Calculated properties

Task: estimate the DFT-r2SCAN result for Ti4VC4N (I4/m).
Answer: unit-cell volume 195.6 Å³ and number of atoms in the cell 20

Q: What does r2SCAN+D3(BJ) give for trigonal scandium yttrium gallium nitride (Sc3Y2GaN6) (P3m1, no. 156)?
A: The conventional cell volume is 171.2 Å³ and the number of formula units Z is 1.

Task: estimate the r2SCAN+U result for Rb2Co2O5 (Cmc21).
Answer: cell volume 626.0 Å³ and number of atoms in the cell 36

Task: estimate the PET-OMat-S (machine-learned potential) result for wurtzite AlSb.
Answer: cell volume (Z = 2) 120.9 Å³

Q: What does r2SCAN+rVV10 give for monoclinic scandium indium selenide (Sc3InSe6) (P2/c, no. 13)?
A: The unit cell volume (Z = 8) is 1948 Å³.

Q: What does DFT-r2SCAN give for trigonal zinc gallium oxide (Zn8Ga2O11) (P-3m1, no. 164)?
A: The volume of the conventional unit cell is 215.9 Å³, the number of atoms in the cell is 21 and the volume per atom is 10.28 Å³.

Q: What does DFT-r2SCAN give for cubic Ag12In3Sn intermetallic (Im-3m, no. 229)?
A: The volume of the unit cell is 591.6 Å³ and the number of formula units Z is 2.

Q: What does DFT-PBEsol give for Y3MgN (Pm-3m)?
A: The unit cell volume (Z = 1) is 112.1 Å³ and the volume per atom is 22.42 Å³.